DFT results

At the r2SCAN meta-GGA level, Ca₃Rh₈In (R3m, rhombohedral) shows a permittivity at 633 nm (ε1) of -13 and a permittivity at 633 nm (ε2) of 22.
According to r2SCAN+rVV10, Cu5SeS2 (I4/mmm) has a permittivity at 633 nm (ε1) of 10 and a permittivity at 633 nm (ε2) of 6.0.
According to r2SCAN meta-GGA, YHfAg₆ (Pmm2, orthorhombic) has a permittivity at 633 nm (ε1) of -1.6 and a permittivity at 633 nm (ε2) of 15.
According to r2SCAN meta-GGA, La₃PdPt₂ (R3̄c, rhombohedral) has a permittivity at 633 nm (ε1) of -3.2 and a permittivity at 633 nm (ε2) of 11.
At the r2SCAN meta-GGA level, Y₂AlSe (Cmcm, orthorhombic) shows a permittivity at 633 nm (ε1) of -0.05 and a permittivity at 633 nm (ε2) of 10.
At the r2SCAN meta-GGA level, ScGe₂ (scandium digermanide) (Cmcm, orthorhombic) shows a permittivity at 633 nm (ε1) of -4.2 and a permittivity at 633 nm (ε2) of 18.
According to r2SCAN meta-GGA, Dy₄NiGa₁₂ (Im3̄m, cubic) has a permittivity at 633 nm (ε1) of -4.7 and a permittivity at 633 nm (ε2) of 33.
At the r2SCAN meta-GGA level, β-molybdenum digermanide shows a permittivity at 633 nm (ε1) of 34 and a permittivity at 633 nm (ε2) of 32.
At the r2SCAN meta-GGA level, Y₄Ir₇Sn₆ (Im3̄m, cubic) shows a permittivity at 633 nm (ε1) of 22 and a permittivity at 633 nm (ε2) of 25.
At the r2SCAN meta-GGA level, Pd₇CuAg₄ (P3̄m1, trigonal) shows a permittivity at 633 nm (ε1) of -9.1 and a permittivity at 633 nm (ε2) of 16.
According to r2SCAN meta-GGA, Ca₃Cu₂Ga₉ (Immm, orthorhombic) has a permittivity at 633 nm (ε1) of -6.5 and a permittivity at 633 nm (ε2) of 29.
According to r2SCAN meta-GGA, Ca₂Rh₃PdSn₄ (P4̄m2, tetragonal) has a permittivity at 633 nm (ε1) of -7.4 and a permittivity at 633 nm (ε2) of 10.
According to r2SCAN+rVV10, 1T-PdS2 (P-3m1) has a permittivity at 633 nm (ε1) of 4.1 and a permittivity at 633 nm (ε2) of 27.
At the r2SCAN meta-GGA level, Mg₂RhAg (P4/mmm, tetragonal) shows a permittivity at 633 nm (ε1) of -14 and a permittivity at 633 nm (ε2) of 12.
According to r2SCAN meta-GGA, YCu₃Ga₄ (P4/mmm, tetragonal) has a permittivity at 633 nm (ε1) of -5.6 and a permittivity at 633 nm (ε2) of 17.
At the r2SCAN meta-GGA level, MoNi₂Rh (Pmm2, orthorhombic) shows a permittivity at 633 nm (ε1) of 6.5 and a permittivity at 633 nm (ε2) of 46.
According to r2SCAN meta-GGA, Hf2ZrNb (P4/mmm) has a permittivity at 633 nm (ε1) of -7.4 and a permittivity at 633 nm (ε2) of 10.
According to r2SCAN meta-GGA, YAu₆Sn (C2/m, monoclinic) has a permittivity at 633 nm (ε1) of -16 and a permittivity at 633 nm (ε2) of 24.
At the r2SCAN meta-GGA level, MgWPt₆ (Fm3̄m, cubic) shows a permittivity at 633 nm (ε1) of 0.92 and a permittivity at 633 nm (ε2) of 38.
According to r2SCAN meta-GGA, Ag₂Au₃Sn₂ (P1̄, triclinic) has a permittivity at 633 nm (ε1) of -11 and a permittivity at 633 nm (ε2) of 23.
At the r2SCAN meta-GGA level, Y₅In₂Ga (Pbam, orthorhombic) shows a permittivity at 633 nm (ε1) of -3.9 and a permittivity at 633 nm (ε2) of 16.
At the r2SCAN meta-GGA level, V₃Ru₂Rh (P4/mmm, tetragonal) shows a permittivity at 633 nm (ε1) of 0.37 and a permittivity at 633 nm (ε2) of 30.
At the r2SCAN meta-GGA level, La₂Ni₄Ga₅ (Fmmm, orthorhombic) shows a permittivity at 633 nm (ε1) of 1.1 and a permittivity at 633 nm (ε2) of 18.
According to r2SCAN meta-GGA, Zr3Ir2Zn3 (P-62m) has a permittivity at 633 nm (ε1) of -2.8 and a permittivity at 633 nm (ε2) of 19.
According to r2SCAN meta-GGA, TiNi₅Ge (P4/mmm, tetragonal) has a permittivity at 633 nm (ε1) of -1.3 and a permittivity at 633 nm (ε2) of 43.
At the r2SCAN+rVV10 level, Ba₂SrSn₂As₄ (C2/m, monoclinic) shows a permittivity at 633 nm (ε1) of 10 and a permittivity at 633 nm (ε2) of 10.
At the r2SCAN meta-GGA level, Na2HgIn3 (Pmm2) shows a permittivity at 633 nm (ε1) of -20 and a permittivity at 633 nm (ε2) of 30.
According to r2SCAN meta-GGA, Sc12Pt6Bi (Im-3) has a permittivity at 633 nm (ε1) of 1.1 and a permittivity at 633 nm (ε2) of 17.
According to r2SCAN meta-GGA, TiCu₄ZnAl₂ (I4₁/amd, tetragonal) has a permittivity at 633 nm (ε1) of 2.6 and a permittivity at 633 nm (ε2) of 23.
According to r2SCAN meta-GGA, Y₂Ni₂Pt (Immm, orthorhombic) has a permittivity at 633 nm (ε1) of -0.56 and a permittivity at 633 nm (ε2) of 22.
At the r2SCAN meta-GGA level, ScFeNiSi2 (I-4m2) shows a permittivity at 633 nm (ε1) of -0.61 and a permittivity at 633 nm (ε2) of 14.
According to r2SCAN meta-GGA, Pd₇Pt₂ (P3̄1m, trigonal) has a permittivity at 633 nm (ε1) of -19 and a permittivity at 633 nm (ε2) of 19.